[r2SCAN] InGe5N7 (F-43m): ΔH_f = 0.11 eV/atom
[r2SCAN] trigonal Ag2Sc2HfS6 (P-31m): frequency of the strongest IR mode = 222 cm⁻¹, maximum IR mode intensity = 4184 km/mol, total IR intensity = 6697 km/mol, ω_LO,max = 365 cm⁻¹
[r2SCAN+U] monoclinic Ni5Ta3O12 (Cc): shear modulus of elasticity = 78 GPa, Young's modulus = 205 GPa
[r2SCAN] orthorhombic BaSrMgAs2 (Cmc2_1): lowest zone-center optical phonon frequency (negative if imaginary) = 62.72 cm⁻¹, average lattice thermal conductivity at 300 K = 2.341 W/m-K, isotropic average of the lattice thermal conductivity tensor at 300 K in the absence of isotopic disorder = 2.354 W/m-K
[HSE03] hexagonal CoPt5 (P-62m): calculated band gap = 0.00 eV
[r2SCAN+rVV10 shifted to the HSE06 gap] C17H11N5O2 (P-1): calculated absorption edge offset above E_g = 0.05 eV, direct absorption edge (α = 10 μm⁻¹) = 2.45 eV, direct contribution to the absorption coefficient at 589 nm = 0.00 per μm, photovoltaic efficiency limit of a 0.5 μm film from direct optical transitions = 15.2 %
[r2SCAN, of the electrons alone, at long wavelengths] monoclinic CaBeSiO4 (Cc): Δn = 0.013, real part of the refractive index = 1.684
[r2SCAN+U] orthorhombic Y2BiPuO8 (Cmmm): E above hull = 100 meV/atom, volumetric mass density = 7.23 g/cm^3
[r2SCAN+rVV10] triclinic C6H26As2Mn3N8S6 (P-1): E above hull = 116 meV/atom, atomization energy per atom = 3.82 eV/atom, volumetric mass density = 2.21 g/cm^3
[r2SCAN and r2SCAN+rVV10] PbBrCl (Pnma): ε_∞ = 5.43, vibrational part of the static dielectric constant = 40.4, real part of the refractive index = 2.33, Δn = 0.062, normal-incidence reflectance below the band gap = 0.160, optical polarizability = 11.6 Å³ per formula unit
[r2SCAN, from the Fermi surface] trigonal CuAu2Zn3 (P-3m1): ⟨ħω_p⟩ = 8.78 eV
[r2SCAN with HSE06 band edges] monoclinic Sr2Zn2As3 (C2/m), Ge_As center, 4i site, fractional coordinates 0.11, 0, 0.96, growth regime where this defect forms most readily: defect formation energy of the 0 charge state for E_F at the valence band edge = 1.41 eV, defect formation energy of the -1 charge state for E_F at the valence band edge = 1.42 eV
[r2SCAN+rVV10] orthorhombic LaY4Te5 (Immm): product of resistivity and electron mean free path along the least favourable axis = 17.3 ×10⁻¹⁶ Ω m²
[r2SCAN] monoclinic MnPS3 (P2_1/c): mean Mn spin moment together with the spin it induces in its surroundings = 4.93 Bohr magnetons
[r2SCAN] rhombohedral MgAl10O16 (R3m): atomic volume = 9.3 Å^3/atom
[r2SCAN] orthorhombic ScPdZn (Cmcm), V_Sc (q = 0) center, Sc-rich: formation energy before geometry optimization = 3.21 eV